amorphous Se51Te36Ge13 by r2SCAN+rVV10 (remark: a learned potential made the glass; this method failed its lab check; its conductivities tend to be low) -> Allen-Feldman thermal conductivity at 300 K 0.124 W/m·K, thermal diffusivity (300 K) 0.103 mm²/s
Cu4TiTe4 [I-42m], neutral Ti-site vacancy, 36-atom cell, μ_i = μ_i(pure element) by r2SCAN+D3(BJ) -> defect formation enthalpy ΔH_f 3.19 eV